Simulation summary

Formula, Theory, Remark, ΔE_form [eV/atom]
"amorphous Ge–Si–As–Se (13 at.% Ge, 13 at.% Si, 7 at.% As and 67 at.% Se)", r²SCAN+D3, a learned potential made the glass, -0.240
"amorphous silicon aluminum lanthanum oxide (Al/(Si+Al+La) = 0.18, La/(Si+Al+La) = 0.08)", r2SCAN, a learned potential made the glass, -3.002